crystal	symmetry	functional	remark	result
rhombohedral TbOF	-	GAM	other calculations of this phase find no net moment	total spin moment 6.0 μB per formula unit
K8Sb2Se	P3m1, No. 156	r²SCAN	-	net magnetic moment 0.00 μB/formula unit
SiC	I-43d	r²SCAN	-	total magnetic moment 0.00 μB/formula unit
BaCa2Bi2	P-3m1, No. 164	r2SCAN+rVV10	-	magnetic moment 0.00 μB/formula unit
Er4O4S3	Amm2, No. 38	r²SCAN	4f moments left out	magnetic moment 0.00 μB per formula unit
Li3SbS4	Pmn21	r²SCAN	-	net moment per formula unit 0.00 μB
BaSr4Ir	C2/c, No. 15	r²SCAN	-	net magnetisation per formula unit 0.46 μ_B
La3Cu3BiSb3	R3c, No. 161	r²SCAN	-	magnetic moment per formula unit 0.00 μB
CuZnS2	P-6m2	PBE+D3(BJ)	doubtful	net moment per formula unit 0.46 μB
LaFeAl2O6	I-42m, No. 121	WC	not the ground state	total spin moment 5.0 μB per formula unit
SrCaGa6	I-4m2	r2SCAN+rVV10	-	magnetic moment 0.00 μB per formula unit
Nb6InAl	Pm-3, No. 200	r²SCAN	-	magnetic moment 0.00 μB/formula unit
BaIrF6	R-3m, No. 166	LDA	-	total spin moment 0.99 μB per formula unit
Li6MgBr6Cl2	R3m	r²SCAN	-	net magnetic moment 0.00 μB/formula unit
CdIn	R-3m, No. 166	r2SCAN+rVV10	-	magnetic moment per formula unit 0.00 μB
TiAlIr2Co4	Pmm2, No. 25	GAM	another spin order may be lower	magnetic moment per formula unit 5.93 μB
La3CeCu2O8	Amm2	PBEsol	-	total magnetic moment 0.07 μB/formula unit
GeMo2O6	Pnnm, No. 58	r2SCAN+U	-	net magnetisation per formula unit 0.00 μ_B
AgTaF9	P1, No. 1	r2SCAN+rVV10	the magnetic order is undecided	net magnetisation 1.00 μB per formula unit
Ag3GaSnO5	I4mm, No. 107	r2SCAN+rVV10	-	net magnetisation 0.00 μB per formula unit
Rb2UBr4F2	C2/m, No. 12	r2SCAN+U	-	net magnetic moment 2.00 μB per formula unit
CaGd3N4	Pm-3m, No. 221	r²SCAN	-	total spin moment 20.0 μB per formula unit
Ac4As3Se	Cmmm, No. 65	r²SCAN	-	total magnetic moment 0.00 μB per formula unit
LuNi2Ga	Fm-3m, No. 225	r²SCAN	-	magnetic moment per formula unit 0.00 μB